Simulation summary

compound; symmetry; method; result
CsHTe; P21/m; PBEsol; "unit cell volume (6 atoms) 223.2 Å³; volume per atom 37.20 Å³"
barium aluminum hafnium oxide (BaAl2HfO6); P4/mmm; PBE; "unit cell volume 106.5 Å³; number of atoms in the cell 10"
GeTi2O6; C2; PBE; volume of the conventional unit cell (Z = 2) 327.7 Å³
Cu3NiAl4 intermetallic; P4/mmm; MS-B86bl; conventional cell volume (8 atoms) 101.6 Å³
Sr2InAg4Ga3 intermetallic; P-4m2; r2SCAN; "unit cell volume 226.5 Å³; number of atoms in the cell 10"
Sn2S3Se; P3m1; PBE+D3(BJ); "unit cell volume 139.8 Å³; number of atoms in the cell 6"
fluorite-type lanthanum dihydride; -; r2SCAN; "unit cell volume 181.4 Å³; number of atoms in the cell 12"
potassium hexafluoroarsenate; R3m; r2SCAN+rVV10; cell volume (hexagonal axes, Z = 9) 1158 Å³